Calculated properties

Sn$_{2}$Fe$_{9}$Si (#71) by MACE-MPA-0 (machine-learned potential) -> heat of formation -0.04 eV atom⁻¹
RuScK$_{2}$O$_{6}$ (#38), keeping the K$_{2}$TiRuO$_{6}$ lattice by HSE (remark: doubtful: the cells may be in different spin or electronic states, so their differences needn't come from the stated change) -> magnetic moment 0.22 μ_B/atom
ZrInCuSe$_{3}$ (#63), In-site vacancy, in the growth environment that most promotes this defect by r2SCAN with HSE06 band edges -> formation energy at the VBM for charge state 0 0.12 eV, formation energy at the VBM for charge state -1 0.12 eV
Rb$_{5}$I$_{4}$Br (#71) by r2SCAN shifted to the HSE06 gap with spin–orbit coupling -> optical absorption edge at 1 μm⁻¹ (direct transitions only) 4.67 eV, theoretical onset energy in excess of the band gap E$_{g}$ 0.05 eV, optical absorption edge at 10 μm⁻¹ (direct transitions only) 5.65 eV, α at 589 nm (direct transitions only) 0.00 per μm, ideal solar conversion efficiency of a 0.5 micron thick PV cell without phonon-assisted absorption 0.0 %
RhFe$_{4}$Y$_{2}$B$_{4}$ (#69) by r²SCAN -> distance between the nearest iron and boron atoms 1.95 Å, distance between the nearest rhodium and boron atoms 2.17 Å, distance between the nearest yttrium and boron atoms 2.79 Å
Zr2ZnIn (Cmmm) by HSE -> density of electronic states g(E) within roughly 0.2 eV on either side of the Fermi level 0.562 states/eV per atom, mean magnitude of the group velocity on the Fermi surface 4.034 10⁵ m/s
Fe$_{8}$MnZn$_{3}$O$_{16}$ (#115) by r2SCAN+U -> theoretical energy gap 1.69 eV
cubic boron nitride by r²SCAN -> lattice contribution to the thermal conductivity along a at 300 K (Boltzmann transport, r2SCAN functional) 849.88 W/m-K, phonon thermal conductivity along b at 300 K from r²SCAN Boltzmann transport calculations 849.88 W/m-K, c-axis lattice thermal conductivity at 300 K from the Boltzmann transport equation with r2SCAN 849.88 W/m-K, phonon MFP at 50% of cumulative κ$_{L}$ at 300 K from the Boltzmann transport equation with r2SCAN 316.6 nm, κ$_{L}$ (avg., isotopically pure, 300 K, r2SCAN-BTE) 1879.36 W/m-K, four-phonon (4ph) share of scattering among the phonons responsible for heat transport at 300 K from the Peierls–Boltzmann equation in r2SCAN 1.0 % [experimental value: thermal conductivity = 740 W/(m K) (cubic, 296 K), thermal conductivity = 6 W/(cm K), or 600 W/(m K) (cubic, 300 K)]
C12H9GdN2O8 (Cc) by r2SCAN+rVV10 -> single-crystal elastic constant C46 -4.3 GPa
SrPd2GeSb (P4/nmm) by r²SCAN -> tensile modulus 73.0 GPa, Poisson's ratio (μ) 0.36, theoretical density 7.63 g/cm³, bulk modulus under hydrostatic loading 87.6 GPa
Mo$_{2}$Nb$_{3}$ (#139) by r²SCAN -> ε$_{2}$^inter(0.5 eV) 75, ε$_{2}$^inter(0.75 eV) 40, ε$_{2}$^inter(1 eV) 26, ε$_{2}$^inter(1.25 eV) 24, ε$_{2}$^inter(1.5 eV) 29, ε$_{2}$^inter(2 eV) 27
β-gallium oxide (#12), migration of the Mo interstitial, q=+4, unpaired electrons: 2 by HSE (remark: r2SCAN's barrier changed by +0.31 eV from the smaller supercell to the larger, so it may not be converged in the cell's size; In r2SCAN a form with the displaced host atom further from the guest, or the host further rearranged, lies up to 0.3 eV below the lowest compact form) -> migration barrier height along [0 0 1] 1.36 eV
SrSnS2 (Cm) by r2SCAN with spin–orbit coupling (remark: The undoped crystal's own electrons and holes change the coefficient by 10 μV/K or more up to 10¹⁸ per cm³ at 900 K, and the second set's often at heavier doping and lower temperature too. Those values hang on the gap, and on giving electrons and holes the same relaxation time. r2SCAN usually makes a gap too narrow. HSE06 gives these bands a gap of 0.82 eV) -> undoped Seebeck coefficient along the best-conducting direction at 300 K -128 μV K⁻¹, undoped Seebeck coefficient along the best-conducting direction at 600 K -76 μV K⁻¹, undoped Seebeck coefficient along the best-conducting direction at 900 K -57 μV K⁻¹, intrinsic Seebeck coefficient along the second most conductive axis at 300 K 113 μV K⁻¹, intrinsic Seebeck coefficient along the second most conductive axis at 900 K -31 μV K⁻¹
Pt$_{8}$La$_{2}$B (#38) by r²SCAN -> hyperbolic bandwidth 0.00 eV, mean imaginary part of the interband dielectric function from 800 to 2500 nm 41
MoTlCs$_{2}$Br$_{6}$ (#225) by HSE -> theoretical energy gap 3.36 eV
Ga$_{3}$Sc$_{9}$O$_{2}$ (#164) by r²SCAN -> bulk modulus B$_{0}$ 94 GPa
4H-silicon carbide, substitutional Ga impurity at the Si site paired with interstitial H by r²SCAN -> (0/2-) thermodynamic transition level above the valence band edge 2.16 eV
TaBO$_{4}$ (110) (I4$_{1}$/amd) covered by Nb$_{2}$Se (100) (C2/m) by r2SCAN+rVV10 -> shortest distance across the interface 2.11 Å, interface dipole Δ -1.28 eV
K (111) (Im-3m) covered by Al (111) (Fm-3m) by r2SCAN+rVV10 -> work of separation (WoS) 0.728 J/m2, shortest distance across the interface 3.29 Å, work function of Al minus that of K 1.90 eV
Cs$_{3}$Sn$_{2}$S$_{2}$O$_{8}$Cl$_{3}$ (#12) by r²SCAN -> electric field gradient V$_{zz}$ at Sn -18.5 ×10²¹ V/m², EFG asymmetry (Sn) 0.17, electric field gradient V$_{zz}$ at S -3.01 ×10²¹ V/m², EFG asymmetry (S) 0.69, magnitude of the S quadrupole coupling constant 5.06 MHz, S NQR frequency ν$_{NQR}$ (highest line) 2.72 MHz
Zn$_{16}$CdMg$_{7}$As$_{16}$ (#12) by B3LYP -> heat of formation -0.39 eV atom⁻¹
gadolinium sesquichloride (#12) by r2SCAN+rVV10 -> distance between the nearest gadolinium and chlorine atoms 2.73 Å
KSe2Br4 (P1) by r2SCAN+rVV10 shifted to the HSE06 gap -> theoretical onset energy in excess of the band gap E$_{g}$ 0.08 eV, optical absorption edge at 10 μm⁻¹ (direct transitions only) 2.90 eV, α at 589 nm (direct transitions only) 0.00 per μm, ideal solar conversion efficiency of a 0.5 micron thick PV cell without phonon-assisted absorption 8.9 %
BiCoAs (#14) by r²SCAN -> plasma frequency ω$_{p}$ 1.42 eV, √⟨v_F²⟩ 3.79 ×10⁵ m/s, ρ$_{0}$ × λ 96.8 ×10⁻¹⁶ Ω m², smallest intraband plasma frequency 0.81 eV, maximum plasma frequency 1.72 eV, resistivity × MFP along the best axis 74.0 ×10⁻¹⁶ Ω m²
LaCsGeSe$_{4}$ (#4) by HSE -> theoretical smallest direct gap 2.71 eV, theoretical E$_{g}$ (with SOC) 2.50 eV
Ba$_{5}$Sb$_{3}$ (#193) by r2SCAN+rVV10 (remark: without LO-TO splitting) -> ω$_{max}$(Γ) 123 cm-1
PdIrLa$_{4}$Te$_{2}$ (#10) by r2SCAN+rVV10 -> bulk modulus under hydrostatic loading 62.2 GPa
Ga$_{2}$MgSiAs$_{4}$ (#121), (110) face, As termination above 2 Ga, from the bulk band edges by HSE -> E$_{vac}$ − E$_{VBM}$ 5.61 eV
x-dicalcium silicate by r²SCAN -> dimensionless Fröhlich coupling strength for electrons 2.95, electron polaron binding energy E$_{p}$ 170 meV, conduction-band polaron mass 0.95 m_0, average ħω_LO 55 meV
Na2CuPdF8 (Cmmm) by r²SCAN -> n-type DOS effective mass 13 m_0, 300 K effective density of conduction-band states N$_{C}$ 1.1e+21 cm^-3, energy difference from the first conduction band to the next with the same spin 0.00 eV, density-of-states mass m$_{d}$* for holes 28 m_0, N$_{v}$ at 300 K 3.6e+21 cm^-3, separation of the two highest valence bands in the VBM spin channel 0.40 eV
SnAg$_{2}$K$_{2}$Se$_{4}$ (#13) by r2SCAN+rVV10 -> bulk modulus B$_{0}$ 28 GPa
iron thiogallate (#121) by r2SCAN and HSE06 (remark: signs depend on the cell's orientation) -> piezo constant e14 -0.06 C/m², piezo constant e36 0.07 C/m²